First-principles data

Formula & Symmetry & Theory & Remark & Total magnetization per formula unit [μB] \\
\hline
Mg$_{3}$Ag$_{7}$Ga$_{2}$ & I4/mmm, no. 139 & DFT-r2SCAN & - & 0.00 \\
CuFeSc$_{2}$O$_{6}$ & C2/m, no. 12 & r2SCAN+U & - & 0.00 \\
V$_{4}$Ga$_{3}$ & I4/mmm, no. 139 & DFT-r2SCAN & - & 0.00 \\
TiNbO$_{4}$ & P-4m2, no. 115 & WC & another spin order may be lower & 0.89 \\
Rb$_{2}$CrF$_{6}$ & Fm-3m, no. 225 & DFT-PBE & - & 2.00 \\
Mn3Al2Ge4O14 & P321 & PBE+U & another spin order may be lower & 4.99 \\
NaMnGaF$_{6}$ & P-31c, no. 163 & PBE+U & another spin order may be lower & 5.00 \\
Ag$_{2}$MnSeO$_{6}$ & R3, no. 146 & DFT-PBEsol & another spin order may be lower & 2.99 \\
AgHg$_{2}$AlTe$_{4}$ & I-42m, no. 121 & r2SCAN+rVV10 & - & 0.00 \\
Gd(NO$_{3}$)(OH)$_{2}$ & P2$_{1}$, no. 4 & BEEF-vdW & in its own antiferromagnetic order & 0.00 \\
MgZn3Se4 & I-42m & DFT-r2SCAN & - & 0.00 \\
Rh2O3(II)-type iron sesquioxide & Pbcn, no. 60 & DFT-PBEsol & other calculations of this phase find no net moment & 2.0 \\
Mg2Au2InGa & P-4m2 & DFT-r2SCAN & - & 0.00 \\
ScCoSi & Pnma, no. 62 & DFT-r2SCAN & - & 0.00 \\
SrNp$_{2}$S$_{5}$ & P2$_{1}$/c, no. 14 & DFT-r2SCAN & - & 6.0 \\
HfAgAu & P4/mmm, no. 123 & DFT-r2SCAN & - & 0.10 \\